Computed values

crystal & symmetry & method & result \\
\hline
orthorhombic KFe₂S₃ & Cmcm, #63 & r²SCAN & mean Bader effective charge QB of K 0.87 e; mean Bader effective charge QB of Fe 0.99 e; mean Bader effective charge QB of S -0.95 e \\
tetragonal La₂Ni₃IrP₄ & P4̄m2, #115 & r²SCAN & mean Bader effective charge QB of La 1.57 e; mean Bader effective charge QB of Ni 0.01 e; mean Bader effective charge QB of Ir -0.64 e; mean Bader effective charge QB of P -0.63 e \\
tetragonal Mg₂MnAu₉ & P4/mmm, #123 & r²SCAN & mean Bader effective charge QB of Mg 1.65 e; mean Bader effective charge QB of Mn 1.08 e; mean Bader effective charge QB of Au -0.49 e \\
C28H40O2 & P-1 & r2SCAN+rVV10 & mean Bader effective charge QB of C 0.06 e; mean Bader effective charge QB of H 0.01 e; mean Bader effective charge QB of O -1.15 e \\